Computed values

crystal	symmetry	theory	remark	result
NbLiN2	P2/c	r²SCAN+rVV10	-	magnetic moment 0.00 μB/formula unit
BiRuSr2O6	Fm-3m	MVS	another spin order may be lower	magnetic moment per formula unit 3.00 μB
Cd3Gd2Ba4S10	Cmc2_1	r²SCAN+rVV10	-	total magnetic moment 0.00 μB/formula unit
LiBe2BO3F2	Cc	r²SCAN	-	total spin moment per formula unit 0.00 μB
oP10-CrB4	-	r²SCAN	-	total spin moment per formula unit 0.00 μB
CuRb5O2S	P4/mmm	r²SCAN+rVV10	-	net magnetic moment 0.00 μB per formula unit
OsHf6Te2	P-62m	PBEsol	-	net magnetic moment 0.00 μB/formula unit
Pd2AsO6	P4_2/mnm	r²SCAN	-	magnetic moment 0.00 μB/formula unit
Th5PSe4	I4/m	r²SCAN	-	total magnetic moment 0.00 μB per formula unit
NpCs2Br6	Fm-3m	MS-PBEl	other calculations of this phase find no net moment	magnetic moment 3.00 μB/formula unit
Ti2HfS6	P-31m	rev-vdW-DF2	-	total magnetic moment per formula unit 0.00 μB
NbAgK2S4	I-4	r²SCAN+rVV10	-	net magnetic moment 0.00 μB/formula unit
CuRh2Zr	P4/mmm	r²SCAN	-	net magnetic moment per formula unit 0.00 μB
BaBe3O4	P6322	r²SCAN	-	net moment per formula unit 0.00 μB
Ni2Mn2Co2CuFe	P4mm	PBE	another spin order may be lower	magnetic moment 13.16 μB/formula unit
Ag2SrGeTe4	I222	r²SCAN+rVV10	-	magnetic moment 0.00 μB per formula unit